Calculated properties

formula, space group, method, highest polar LO phonon frequency [cm⁻¹]
LiLa(CN2)2, P21/m, r²SCAN, 2201
V2Se9, C2/c, r2SCAN+rVV10 and PBEsol+U, 345